AlLiO2 (I-42d, no. 122) was studied in r2SCAN, where its unit-cell volume equals 161.0 Å³, its number of formula units Z equals 4 and its volume per atom equals 10.06 Å³.